When X1-La2SiO5 is calculated with r2SCAN meta-GGA, the dimensionless Fröhlich coupling strength for electrons is 3.43, the conduction-band polaron binding energy is 214 meV, the conduction-band polaron mass is 2.4 mₑ and the averaged LO-phonon energy ELO is 59 meV.
When Pb2SrCaS4 (lead strontium calcium sulfide) (P2/m) is calculated with GW (G₀W₀@HSE06), the calculated Eg (direct) is 2.710 eV.
When Sr2Bi2O5 (strontium bismuth oxide) (Pnma) (at 600 kelvin) is calculated with r2SCAN meta-GGA, the 3rd-order/2nd-order force ratio in percent for thermal displacements with classical statistics is 27, the four-phonon share of heat-carrying phonon scattering in per cent is 12 and the percentage contribution of tunneling to thermal conductivity is 22.
When K3CuNi2F9 (potassium copper nickel fluoride) (C2/m) is calculated with r²SCAN+U, the energy above the hull (EAH) is 11 meV/atom and the density is 4.00 g/cm3.
When 3R-WSe2 is calculated with r²SCAN + spin-orbit coupling (remark: The undoped crystal's own electrons and holes change the coefficient by 10 μV/K or more up to 10¹⁸ per cm³ at 900 K, and the second set's often at heavier doping and lower temperature too. Those values hang on the gap, and on giving electrons and holes the same relaxation time. r2SCAN usually makes a gap too narrow. HSE06 gives these bands a gap of 1.36 eV), the Seebeck coefficient along a at zero doping and T = 600 K is -118 uV/K, the Seebeck coefficient along a at zero doping and T = 900 K is -54 uV/K, the Sc (undoped, 600 K) is -350 uV/K and the Sc (undoped, 900 K) is -281 uV/K.
We ran HSE06 hybrid DFT on Ca3Co(SeO3)4 (I41/a) and found that its calculated bandgap energy is 4.7 eV.
We ran r²SCAN+rVV10 on Hg3TaW2S6 (mercury tantalum tungsten sulfide) (Amm2) (remark: the magnetic order is undecided) and found that its net spin moment is 0.0 μB per atom.
When CuCd2GaTe4 (copper cadmium gallium telluride) (I-42m) is calculated with HSE06+D3, the calculated bandgap energy is 1.5 eV.
We ran r²SCAN+rVV10 on Tl3ScPu2Se6 (thallium scandium plutonium selenide) (C2/m) and found that its energy above the hull (EAH) is 6 meV/atom, its cohesive energy (E_coh) is 4.32 eV/atom, its density is 7.88 g/cm3 and its ΔHf (incl. SOC) is -1.359 eV/atom.
When the Pd-Ag-Al compound Pd5AgAl6 (P2/m) is calculated with r2SCAN meta-GGA, the shear modulus is 53.9 GPa, the E is 145 GPa, the ν is 0.35, the density is 7.66 g/cm3, the K is 160 GPa and the Ranganathan–Ostoja-Starzewski anisotropy index is 2.0.
We ran r2SCAN meta-GGA on Ta2FePtSn2 (I-42d) and found that its distance between the nearest tantalum and iron atoms is 2.58 Å, its distance between the nearest iron and tin atoms is 2.59 Å and its distance between the nearest platinum and tin atoms is 2.69 Å.
When the (1 0 0) surface of Nb5Mn4P4 (niobium manganese phosphide) (I4/m) (outermost layer a half layer of Nb, subsurface a half layer of P, a half layer of Nb and Nb) is calculated with r2SCAN meta-GGA, the scalar surface stress ½ Tr f (positive if tensile) is 0.8 N/m.
When the Mg-Mn-Ga compound MgMnGa (P21/m) is calculated with r2SCAN meta-GGA, the avg. Bader charge (Mg) is 1.52 e, the avg. Bader charge (Mn) is 0.14 e and the avg. Bader charge (Ga) is -1.66 e.
We ran r2SCAN meta-GGA on Cs2PdPoO6 (P-3m1) and found that its avg. Bader charge (Cs) is 0.90 e, its avg. Bader charge (Pd) is 1.41 e, its avg. Bader charge (Po) is 2.79 e and its avg. Bader charge (O) is -1.00 e.
We ran r2SCAN meta-GGA on Sm5Ir2O12 (samarium iridium oxide) (C2/m) and found that its net magnetisation without the 4f contribution is 0.00 μB per formula unit.
We ran HSE06 hybrid DFT on Ag3NbF8 (silver niobium fluoride) (C222) and found that its calculated lowest direct bandgap is 3.05 eV and its calculated SOC-corrected band gap is 2.95 eV.
We ran r²SCAN+rVV10 with HSE06 band edges on a tellurium-on-selenium antisite in Y2TeSe2 (Immm) (at the chemical potential limit most favorable to the defect) and found that its ΔEf(q = +4) with the Fermi energy at the VBM is 0.64 eV, its ΔEf(q = +1) with the Fermi energy at the VBM is 0.03 eV and its ΔEf(q = 0) with the Fermi energy at the VBM is 0.13 eV.
We ran r2SCAN meta-GGA on the Y-Pd-Cu compound YPdCu (C2/m) and found that its imaginary part of the interband dielectric function at 3 eV is 12 and its imaginary part of the interband dielectric function at 5 eV is 6.1.
When CdPtCl6 (cadmium platinum chloride) (P-31c) is calculated with HSE06 hybrid DFT, the calculated lowest direct bandgap is 3.38 eV, the calculated SOC-corrected band gap is 3.39 eV and the calculated minimum direct band gap with spin-orbit coupling is 3.39 eV.
We ran r2SCAN meta-GGA on Ra4AmO5 (I4) and found that its D(EF) is 0.14 per eV per atom.
When hole-type charge carriers in HgAu2F8 (mercury gold fluoride) (P4/mcc) is calculated with HSE06 + spin-orbit coupling, the thermopower S with 1e+18 carriers/cm³ at 600 K is 803 uV/K, the thermopower S with 1e+19 carriers/cm³ at 600 K is 605 uV/K, the thermopower S with 1e+20 carriers/cm³ at 600 K is 408 uV/K and the thermopower S with 1e+21 carriers/cm³ at 600 K is 219 uV/K.
When MgInMoF6 (P-31c) is calculated with r²SCAN+U, the fluorine electric field gradient (Vzz) is 6.55 ×10²¹ V/m² and the EFG asymmetry parameter η at the F site is 0.71.
We ran r²SCAN+U on MnSc2TiO6 (manganese scandium titanium oxide) (P21/c) and found that its electron effective mass at 17° from the c axis is 3.3 mₑ, its effective electron mass at 17° to the a* axis is 3.9 mₑ and its electron effective mass along b is 5.2 mₑ.
We ran r²SCAN+rVV10 on Ru(0001) on top of CdF2(110) (fluorite structure) and found that its interfacial distance is 2.17 Å.